Computed values

According to r2SCAN meta-GGA, Ag₃P₂O₇ (space group Imma, orthorhombic) has a maximum spin moment within an atomic sphere of 0.39 μB, a mean spin splitting ⟨ΔE_s⟩ of the filled bands (topmost 1 eV) of 0.037 eV, an avg. spin splitting (CBM to CBM + 1 eV) of 0.051 eV and an energy of the lowest competing magnetic order relative to the lowest altermagnetic order of -4.4 meV per magnetic atom.
According to r2SCAN+rVV10, Rb₃LaU₂Te₆ (space group C2/m, monoclinic) has a maximum spin moment within an atomic sphere of 2.80 μB.